Within BLYP, tetragonal LaOF in P4/nmm, No. 129 is found to have a unit cell volume of 102.3 Å³, a number of formula units Z of 2 and a volume per atom of 17.06 Å³.